MgGeS3 in R-3 / PBEsol / C13 44.98 GPa / C33 119.8 GPa / C44 29.25 GPa / Poisson's ratio from the Hill-averaged bulk and shear moduli 0.310 / polycrystalline longitudinal sound velocity 5.983 km/s / polycrystalline shear wave velocity 3.142 km/s
ScGaAl2N4 in #160 / PBEsol / C13 87.82 GPa / C33 544.1 GPa / C44 133.2 GPa / Poisson's ratio from the Hill-averaged bulk and shear moduli 0.229 / polycrystalline longitudinal sound velocity 9.473 km/s / polycrystalline shear wave velocity 5.618 km/s